Simulation summary

Calculations on A15 Nb with OFR2 yield a cell volume V (8 atoms) of 144.9 Å³.